Simulation summary

Within HSE06 + SOC, free carriers (electrons) in BaZrO3 (Imma, No. 74) is found to have a S (300 K, doping 1e+18 cm⁻³) of -518 μV/K, a S (300 K, doping 1e+19 cm⁻³) of -323 μV/K, a S (300 K, doping 1e+20 cm⁻³) of -153 μV/K and a S (300 K, doping 1e+21 cm⁻³) of -48 μV/K.

Holes in KMo3S3 (P63/m) was studied in HSE06 + SOC, where its S (300 K, doping 1e+18 cm⁻³) equals 1 μV/K and its S (300 K, doping 1e+19 cm⁻³) equals 4 μV/K.

Within r²SCAN + SOC, p-type carriers in La3YS6 (R-3, No. 148) is found to have a S (300 K, doping 1e+18 cm⁻³) of 611 μV/K, a S (300 K, doping 1e+19 cm⁻³) of 415 μV/K and a S (300 K, doping 1e+20 cm⁻³) of 236 μV/K.

Free carriers (electrons) in pyrochlore Lu2Ti2O7 (Fd-3m, No. 227) was studied in r²SCAN + SOC, where its S (300 K, doping 1e+18 cm⁻³) equals -530 μV/K, its S (300 K, doping 1e+19 cm⁻³) equals -335 μV/K, its S (300 K, doping 1e+20 cm⁻³) equals -167 μV/K and its S (300 K, doping 1e+21 cm⁻³) equals -79 μV/K.

Free carriers (electrons) in La2N2S (C2/c, No. 15) was studied in r²SCAN + SOC (remark: The undoped crystal's own electrons and holes change the coefficient by 10 μV/K or more up to 10¹⁹ per cm³ at 900 K, and the second set's often at heavier doping and lower temperature too. Those values hang on the gap, and on giving electrons and holes the same relaxation time. r2SCAN usually makes a gap too narrow. HSE06 gives these bands a gap of 1.26 eV), where its S (300 K, doping 1e+18 cm⁻³) equals -490 μV/K, its S (300 K, doping 1e+19 cm⁻³) equals -308 μV/K, its S (300 K, doping 1e+20 cm⁻³) equals -188 μV/K and its S (300 K, doping 1e+21 cm⁻³) equals -89 μV/K.

Holes in SrGa2As2 (P2/m) was studied in r²SCAN + SOC (remark: The undoped crystal's own electrons and holes change the coefficient by 10 μV/K or more up to 10¹⁹ per cm³ at 900 K, and the second set's often at heavier doping and lower temperature too. Those values hang on the gap, and on giving electrons and holes the same relaxation time. r2SCAN usually makes a gap too narrow. HSE06 gives these bands a gap of 0.83 eV), where its S (300 K, doping 1e+18 cm⁻³) equals 408 μV/K, its S (300 K, doping 1e+19 cm⁻³) equals 220 μV/K and its S (300 K, doping 1e+20 cm⁻³) equals 76 μV/K.

Within r²SCAN + SOC, p-type carriers in SiTeS (P2_1/c, No. 14) is found to have a S (300 K, doping 1e+18 cm⁻³) of 685 μV/K, a S (300 K, doping 1e+19 cm⁻³) of 486 μV/K, a S (300 K, doping 1e+20 cm⁻³) of 292 μV/K and a S (300 K, doping 1e+21 cm⁻³) of 120 μV/K.

Holes in MgAu2F8 (P21/c) was studied in HSE06 + SOC (remark: The holes are so heavy that they may hop rather than move in bands, which the calculation assumes), where its S (300 K, doping 1e+18 cm⁻³) equals 790 μV/K, its S (300 K, doping 1e+19 cm⁻³) equals 592 μV/K, its S (300 K, doping 1e+20 cm⁻³) equals 393 μV/K and its S (300 K, doping 1e+21 cm⁻³) equals 195 μV/K.

Within r²SCAN + SOC, p-type carriers in La3YSc4O12 (Pm, No. 6) is found to have a S (300 K, doping 1e+18 cm⁻³) of 714 μV/K, a S (300 K, doping 1e+19 cm⁻³) of 516 μV/K, a S (300 K, doping 1e+20 cm⁻³) of 323 μV/K and a S (300 K, doping 1e+21 cm⁻³) of 150 μV/K.

Electrons in SnGe2O6 (C2/c) was studied in r²SCAN + SOC, where its S (300 K, doping 1e+18 cm⁻³) equals -357 μV/K, its S (300 K, doping 1e+19 cm⁻³) equals -172 μV/K and its S (300 K, doping 1e+20 cm⁻³) equals -49 μV/K.

P-type carriers in Ga8As7P (F-43m, No. 216) was studied in r²SCAN + SOC, where its S (300 K, doping 1e+18 cm⁻³) equals 437 μV/K, its S (300 K, doping 1e+19 cm⁻³) equals 246 μV/K, its S (300 K, doping 1e+20 cm⁻³) equals 101 μV/K and its S (300 K, doping 1e+21 cm⁻³) equals 41 μV/K.

Within r²SCAN + SOC, electrons in NdPdBi (F-43m) (remark: The undoped crystal's own electrons and holes change the coefficient by 10 μV/K or more up to 10¹⁹ per cm³ at 300 K, up to 10²⁰ at 600 K and up to 10²⁰ at 900 K, and the second set's often at heavier doping and lower temperature too. Those values hang on the gap, and on giving electrons and holes the same relaxation time. In the DFT code and without spin-orbit coupling, HSE06 gives these bands a gap of 0.35 eV) is found to have a S (300 K, doping 1e+18 cm⁻³) of -19 μV/K, a S (300 K, doping 1e+19 cm⁻³) of -303 μV/K, a S (300 K, doping 1e+20 cm⁻³) of -198 μV/K and a S (300 K, doping 1e+21 cm⁻³) of -49 μV/K.

Within r²SCAN + SOC, p-type carriers in příbramite (CuSbSe2) (remark: The undoped crystal's own electrons and holes change the coefficient by 10 μV/K or more up to 10¹⁸ per cm³ at 600 K and up to 10²⁰ at 900 K, and the second set's often at heavier doping and lower temperature too. Those values, of which some even have their sign reversed, hang on the gap, and on giving electrons and holes the same relaxation time. r2SCAN usually makes a gap too narrow) is found to have a S (300 K, doping 1e+18 cm⁻³) of 619 μV/K, a S (300 K, doping 1e+19 cm⁻³) of 422 μV/K, a S (300 K, doping 1e+20 cm⁻³) of 232 μV/K and a S (300 K, doping 1e+21 cm⁻³) of 84 μV/K.

P-type carriers in BaAu2(SO4)4 (C2/m, No. 12) was studied in r²SCAN + SOC (remark: The holes are so heavy that they may hop rather than move in bands, which the calculation assumes), where its S (300 K, doping 1e+18 cm⁻³) equals 772 μV/K, its S (300 K, doping 1e+19 cm⁻³) equals 573 μV/K, its S (300 K, doping 1e+20 cm⁻³) equals 375 μV/K and its S (300 K, doping 1e+21 cm⁻³) equals 171 μV/K.

Free carriers (electrons) in Ba4Hf3S10 (I4/mmm, No. 139) was studied in HSE06 + SOC, where its S (300 K, doping 1e+18 cm⁻³) equals -425 μV/K, its S (300 K, doping 1e+19 cm⁻³) equals -231 μV/K and its S (300 K, doping 1e+20 cm⁻³) equals -63 μV/K.

P-type carriers in Rb2PdC2 (P-3m1, No. 164) was studied in r²SCAN + SOC, where its S (300 K, doping 1e+18 cm⁻³) equals 716 μV/K, its S (300 K, doping 1e+19 cm⁻³) equals 518 μV/K, its S (300 K, doping 1e+20 cm⁻³) equals 318 μV/K and its S (300 K, doping 1e+21 cm⁻³) equals 112 μV/K.

Within r²SCAN + SOC, p-type carriers in MgHgO2 (R-3m, No. 166) is found to have a S (300 K, doping 1e+18 cm⁻³) of 609 μV/K, a S (300 K, doping 1e+19 cm⁻³) of 413 μV/K, a S (300 K, doping 1e+20 cm⁻³) of 236 μV/K and a S (300 K, doping 1e+21 cm⁻³) of 117 μV/K.

Free carriers (electrons) in Ba2CaP2 (P2_1/c, No. 14) was studied in HSE06 + SOC, where its S (300 K, doping 1e+18 cm⁻³) equals -558 μV/K, its S (300 K, doping 1e+19 cm⁻³) equals -360 μV/K, its S (300 K, doping 1e+20 cm⁻³) equals -169 μV/K and its S (300 K, doping 1e+21 cm⁻³) equals -36 μV/K.

P-type carriers in In2Te2Se (Cc, No. 9) was studied in HSE06 + SOC, where its S (300 K, doping 1e+18 cm⁻³) equals 418 μV/K, its S (300 K, doping 1e+19 cm⁻³) equals 233 μV/K, its S (300 K, doping 1e+20 cm⁻³) equals 109 μV/K and its S (300 K, doping 1e+21 cm⁻³) equals 35 μV/K.

Electrons in ilmenite NaBiO3 (R-3) was studied in r²SCAN + SOC, where its S (300 K, doping 1e+18 cm⁻³) equals -376 μV/K, its S (300 K, doping 1e+19 cm⁻³) equals -188 μV/K and its S (300 K, doping 1e+20 cm⁻³) equals -58 μV/K.

Free carriers (electrons) in Sn3As2S6 (P-3, No. 147) was studied in r²SCAN + SOC (remark: The undoped crystal's own electrons and holes change the coefficient by 10 μV/K or more up to 10¹⁹ per cm³ at 600 K and up to 10¹⁹ at 900 K, and the second set's often at heavier doping and lower temperature too. Those values, of which some even have their sign reversed, hang on the gap, and on giving electrons and holes the same relaxation time. r2SCAN usually makes a gap too narrow. HSE06 gives these bands a gap of 0.76 eV), where its S (300 K, doping 1e+18 cm⁻³) equals -647 μV/K, its S (300 K, doping 1e+19 cm⁻³) equals -449 μV/K, its S (300 K, doping 1e+20 cm⁻³) equals -257 μV/K and its S (300 K, doping 1e+21 cm⁻³) equals -91 μV/K.

Within HSE06 + SOC, electrons in Cs3Bi2Br9 (P-3m1) is found to have a S (300 K, doping 1e+18 cm⁻³) of -453 μV/K, a S (300 K, doping 1e+19 cm⁻³) of -260 μV/K, a S (300 K, doping 1e+20 cm⁻³) of -106 μV/K and a S (300 K, doping 1e+21 cm⁻³) of -21 μV/K.

Within HSE06 + SOC, free carriers (electrons) in PbSn3Te4 (Cmmm, No. 65) is found to have a S (300 K, doping 1e+18 cm⁻³) of -47 μV/K, a S (300 K, doping 1e+19 cm⁻³) of -98 μV/K and a S (300 K, doping 1e+20 cm⁻³) of -70 μV/K.

Within HSE06 + SOC, p-type carriers in cubic BaSnO3 is found to have a S (300 K, doping 1e+18 cm⁻³) of 729 μV/K, a S (300 K, doping 1e+19 cm⁻³) of 531 μV/K, a S (300 K, doping 1e+20 cm⁻³) of 335 μV/K and a S (300 K, doping 1e+21 cm⁻³) of 151 μV/K.